First-principles data

amorphous Hf82Al18 oxynitride with 14% N by r²SCAN+rVV10 (remark: a learned potential made the glass) => vibrational entropy at 300 K 2.32 k_B per atom, zero-point energy 71.2 meV/atom
a-HfLaAlOxNy (Hf:La:Al = 50:39:11, O:N = 87:13) by r²SCAN+rVV10 (remark: a learned potential made the glass) => vibrational entropy at 300 K 2.68 k_B per atom, zero-point energy 62.7 meV/atom
amorphous Hf30Zr25Ti23Al22 oxide by r²SCAN+rVV10 (remark: a learned potential made the glass) => vibrational entropy at 300 K 2.13 k_B per atom, zero-point energy 74.5 meV/atom
a-Ta0.77Si0.23O2.385 by r²SCAN+rVV10 (remark: a learned potential made the glass) => vibrational entropy at 300 K 2.31 k_B per atom, zero-point energy 78.3 meV/atom
amorphous Fe24Zr76 alloy by r2SCAN (remark: a learned potential made the glass) => vibrational entropy at 300 K 4.70 k_B per atom, zero-point energy 24.8 meV/atom
a-Nb0.45Ta0.33Hf0.22O2.39 by r²SCAN+rVV10 (remark: a learned potential made the glass) => vibrational entropy at 300 K 2.43 k_B per atom, zero-point energy 71.0 meV/atom
amorphous In2O3 by r²SCAN+rVV10 (remark: a learned potential made the glass) => vibrational entropy at 300 K 2.73 k_B per atom, zero-point energy 59.5 meV/atom
a-N21Ni30W49 by r2SCAN (remark: a learned potential made the glass) => vibrational entropy at 300 K 3.56 k_B per atom, zero-point energy 44.2 meV/atom
a-Ge29Se16Si13Te42 by r²SCAN+rVV10 (remark: a learned potential made the glass) => vibrational entropy at 300 K 5.04 k_B per atom, zero-point energy 27.2 meV/atom
a-As17Ge42Sb10Te31 by r²SCAN+rVV10 (remark: a learned potential made the glass) => vibrational entropy at 300 K 5.09 k_B per atom, zero-point energy 24.1 meV/atom
a-Zn0.61Sn0.39O1.39 by r²SCAN+rVV10 (remark: a learned potential made the glass) => vibrational entropy at 300 K 2.62 k_B per atom, zero-point energy 62.6 meV/atom
a-Hf0.36Sc0.26Zr0.23Al0.15O1.795 by r²SCAN+rVV10 (remark: a learned potential made the glass) => vibrational entropy at 300 K 2.20 k_B per atom, zero-point energy 71.1 meV/atom
a-SiBCaOxNy (Si:B:Ca = 66:27:7, O:N = 81:19) by r²SCAN+rVV10 (remark: a learned potential made the glass) => vibrational entropy at 300 K 1.55 k_B per atom, zero-point energy 111 meV/atom
a-B0.61Si0.23Y0.16O1.615 by r²SCAN+rVV10 (remark: a learned potential made the glass) => vibrational entropy at 300 K 1.71 k_B per atom, zero-point energy 113 meV/atom
a-SiCaOxNy (Si:Ca = 79:21, O:N = 68:32) by r²SCAN+rVV10 (remark: a learned potential made the glass) => vibrational entropy at 300 K 1.67 k_B per atom, zero-point energy 99.3 meV/atom
a-As32Se26Te42 by r²SCAN+rVV10 (remark: a learned potential made the glass) => vibrational entropy at 300 K 5.56 k_B per atom, zero-point energy 21.8 meV/atom